Computed values

HSE06 predicts that PdGeF6 [R-3] has a magnetic moment per formula unit of 0.00 μB. r²SCAN gives the Mo-Co-Ni compound MoCo3Ni3 [Pmmn] (remark: the magnetic order is undecided) a magnetic moment per formula unit of 5.62 μB. HSE06 gives CeAg3As2 [P-3m1] (remark: another spin order may be lower) a magnetic moment per formula unit of 1.00 μB. AM05 gives C14 NbMn2 a magnetic moment per formula unit of 0.00 μB.